O8 Ti1 V3 (space group C222); CHGNet 0.3.0 (machine-learned potential); cell volume: 277.3 Å³; number of formula units Z: 2
Pb1 S5 Zn4 (space group I-4m2); LDA; cell volume: 419.7 Å³; number of atoms in the cell: 20
Li2 O2 Sr1 (space group I41/amd); GGA-PBEsol; cell volume: 267.4 Å³; number of formula units Z: 4
LiGaSSe (space group I212121); SevenNet-0 (machine-learned potential); cell volume: 356.3 Å³; number of atoms in the cell: 16
Ba1 Ca1 Se2 (space group R-3m); PET-OMat-S+D3(BJ) (machine-learned potential); cell volume (hexagonal axes): 365.1 Å³; number of formula units Z: 3
Gd5 O12 Ru2 (space group C2/m); r²SCAN; cell volume (Z = 2): 516.8 Å³; volume per atom: 13.60 Å³
Au1 La1 (space group Cmcm); GGA-PBEsol; cell volume: 212.9 Å³; number of atoms in the cell: 8; volume per atom: 26.61 Å³
BaPdN (space group P42/mmc); r²SCAN; cell volume (Z = 2): 126.1 Å³; volume per atom: 21.02 Å³
Na4MgGe2Se6 (space group C2); SevenNet-l3i5 (machine-learned potential); cell volume: 653.9 Å³; number of formula units Z: 2
CuAl2-type AgIn2; r²SCAN; cell volume (Z = 4): 269.0 Å³
Cd2 Mg2 O5 Zn1 (space group Imm2); TM; cell volume: 270.6 Å³; number of formula units Z: 2
epsilon-Au3In; optB88-vdW; cell volume (8 atoms): 152.4 Å³
Na2SnF6 (sodium hexafluorostannate) (space group P-31m); r²SCAN; cell volume: 121.1 Å³; number of atoms in the cell: 9
S12 Ta7 (space group Pnnm); r2SCAN+rVV10; cell volume: 704.5 Å³; number of atoms in the cell: 38; volume per atom: 18.54 Å³
La5 Si2 Sn2 (space group Cmce); r²SCAN; cell volume (36 atoms): 1116 Å³
O7 Pr2 Pt2 (space group Fd-3m); r2SCAN+rVV10; cell volume (88 atoms): 1143 Å³; volume per atom: 12.99 Å³